Crystal  Symmetry  Case  Theory  Remark  Result
LaBiO₄  C2/c, #15  oxygen vacancy defect, 8f (0.16, 0.29, 0.66), at equilibrium with the competing phases the host would decompose into  r²SCAN with HSE06 band edges  further charges may be stable  formation energy with the Fermi level at midgap 0.71 eV
Cs₂TlPO₄  Imm2, #44  -  WC  doubtful  hole eff. mass (directional harmonic avg.) 2.265 m0
Gd₅Ru₂  C2/c, #15  -  r²SCAN  -  enthalpy of formation -0.27 eV atom⁻¹
amorphous Ni50B40Mo10  -  -  r²SCAN  a learned potential made the glass  harmonic vibrational heat capacity per unit mass at 100 K 0.205 J g⁻¹ K⁻¹; harmonic vibrational heat capacity per unit mass at 150 K 0.304 J g⁻¹ K⁻¹; harmonic vibrational heat capacity per unit mass at 200 K 0.375 J g⁻¹ K⁻¹; harmonic vibrational heat capacity per unit mass at 250 K 0.424 J g⁻¹ K⁻¹; harmonic vibrational heat capacity per unit mass at 300 K 0.459 J g⁻¹ K⁻¹; harmonic vibrational heat capacity per unit mass at 400 K 0.502 J g⁻¹ K⁻¹
La₆Al₂GeS₁₄  P3, #143  -  r²SCAN  -  hole effective mass m_h* in the (001) plane 2.2 m0; hole effective mass along [001] 0.42 m0
AuGaTe2  Ibam  (010) surface, ending in Te over AuGa  r²SCAN+rVV10  -  isotropic surface stress f (tensile positive) 0.3 N/m
C₃H₈CoN₂O₆  P2₁2₁2₁, #19  -  r²SCAN+U+rVV10  -  average net Bader charge per N atom -0.78 e; average net Bader charge per H atom 0.33 e; average net Bader charge per Co atom 1.47 e; average net Bader charge per C atom 1.70 e; average net Bader charge per O atom -1.28 e
CoTeO₄  P2₁/c, #14  -  r²SCAN+U  -  unsigned on-site spin magnetic moment (Co, w/ SOC) 2.62 μB
Li4NH  I41/a  -  r²SCAN  -  zz component of the Li electric-field-gradient tensor in its principal axis system -0.42 ×10²¹ V/m²; asymmetry parameter of the electric field gradient at Li 0.84; magnitude of the Li quadrupole coupling constant 0.410 MHz; position of the highest-frequency peak in the lithium NQR spectrum 0.228 MHz; zz component of the N electric-field-gradient tensor in its principal axis system -0.98 ×10²¹ V/m²; asymmetry parameter of the electric field gradient at N 0.00
SrPd₄GaSn₂  R3̄m, #166  -  r²SCAN  -  plasma energy ħω_p 5.36 eV; rms electron group velocity at E_F 7.28 ×10⁵ m/s; product of electrical resistivity ρ and carrier mean free path λ 13.1 ×10⁻¹⁶ Ω m²; minimum plasma frequency 3.26 eV; Drude plasma energy (maximum over directions) 6.15 eV; resistivity × MFP along the best axis 10.6 ×10⁻¹⁶ Ω m²
CuPS₃  P4₂/mnm, #136  T = 600 K  r²SCAN  -  cubic anharmonicity of the forces at classical thermal amplitudes as a percentage of the harmonic term 26; % of heat-carrying phonon scattering from 4ph processes 29; coherence contribution to lattice thermal conductivity in percent 13
Ce₃CoSn  Pm3̄m, #221  -  mBEEF  doubtful  enthalpy of formation -0.43 eV atom⁻¹